r²SCAN+rVV10 predicts that NaTlI2 (R-3m) has a unit cell volume (hexagonal axes) of 447.6 Å³ and a number of atoms in the cell of 12.
r2SCAN gives Pt3Al4 (C2/m) a unit cell volume (14 atoms) of 216.5 Å³.